Within r2SCAN+rVV10, AgHg2AlTe4 (space group I-4) is found to have a total magnetic moment per formula unit of 0.00 μB.

Ge2AsSe (space group R-3m) was studied in r²SCAN, where its magnetic moment equals 0.00 μB/formula unit.

KNa5Nb2O8 (space group Pm) was studied in r²SCAN, where its total magnetic moment per formula unit equals 0.00 μB.

Within rVV10, Fe2Ga2Te5 (space group P-3m1) (remark: not the ground state) is found to have a total magnetic moment of 5.39 μB/formula unit.

Within GGA-PBE, Fe2Co3 (space group Pnma) is found to have a magnetic moment per formula unit of 10.58 μB.

Within r2SCAN+U, MgW4O12 (space group P1) is found to have a net magnetic moment of 0.54 μB per formula unit.

Within r2SCAN+U, MgMn2SnO6 (space group R3) is found to have a net moment of 8.0 μB/formula unit.

Within r²SCAN, Gd2FeC2 (space group C2/m) is found to have a magnetic moment of 0.00 μB/formula unit.

Y2IrH2 (space group I4/mmm) was studied in GGA-PBEsol, where its magnetic moment equals 0.00 μB/formula unit.

CsGaMnO4 (space group Imm2) was studied in r²SCAN (remark: another spin order may be lower), where its net magnetic moment equals 3.00 μB per formula unit.

Li2Ga2Te3S (space group C2) was studied in r²SCAN, where its total magnetic moment equals 0.00 μB/formula unit.

LiMnF4 (space group P21/c) was studied in GGA-PBE, where its net moment equals 4.00 μB/formula unit.

Within DFT-LDA, B20 manganese silicide (space group P213) is found to have a total magnetic moment of 0.61 μB per formula unit.

Cs2Zn3O4 (space group C2/c) was studied in r2SCAN+rVV10, where its magnetic moment equals 0.00 μB/formula unit.

Within r²SCAN, Bi12WO20 (space group I23) is found to have a total spin moment of 0.00 μB/formula unit.

Within r²SCAN, TaNb2O6 (space group P21/c) is found to have a total magnetic moment per formula unit of 0.00 μB.

Within r²SCAN, Ca5Al6V4O24 (space group I4122) is found to have a magnetic moment per formula unit of 0.00 μB.

Sr5Nb14O28 (space group P-6) was studied in r²SCAN, where its net moment per formula unit equals 0.00 μB.

Within r²SCAN, Mn2WAl (space group Fm-3m) is found to have a net magnetisation of 5.2 μB per formula unit.

Ti2AuGa5 (space group P4/mmm) was studied in r²SCAN, where its net magnetic moment equals 0.00 μB per formula unit.

V2CdBr6 (space group C2/m) was studied in MGGAC (remark: another spin order may be lower), where its net magnetisation equals 6.00 μB per formula unit.

Within r²SCAN, lithium zinc vanadate (LiZnVO4) (space group Imma) is found to have a magnetic moment per formula unit of 0.00 μB.

Within r2SCAN+rVV10, Cs2PtTe2 (space group Immm) is found to have a net magnetic moment of 0.00 μB/formula unit.

anti-Ruddlesden–Popper Ca4As2O (space group I4/mmm) was studied in r²SCAN, where its net magnetic moment equals 0.00 μB per formula unit.

Sc2GaAlO6 (space group P21/c) was studied in HSE06+D3, where its total spin moment per formula unit equals 0.00 μB.

C18H19Br2FeN6O3S2 (space group Cc) was studied in r2SCAN+rVV10 (remark: doubtful: the run may have ended in a false, metastable or unconverged electronic or spin state; another spin order may be lower), where its net moment per formula unit equals 5.00 μB.

NaCuFe2S4 (space group I-4) was studied in r²SCAN, where its net magnetisation equals 0.00 μB per formula unit.

YCuSi (space group P63/mmc) was studied in r²SCAN, where its magnetic moment equals 0.00 μB per formula unit.

Within r2SCAN+rVV10, Hf6Co23 (space group Fm-3m) is found to have a total magnetic moment of 33.10 μB per formula unit.

MgZn2-type DyMg2 was studied in r²SCAN (remark: 4f moments left out), where its net magnetisation equals 0.00 μB per formula unit.

PtFe2 (space group Fm-3m) was studied in TM (remark: another spin order may be lower), where its magnetic moment per formula unit equals 6.64 μB.

Within r²SCAN, V2TcFe (space group Fm-3m) is found to have a magnetic moment per formula unit of 0.95 μB.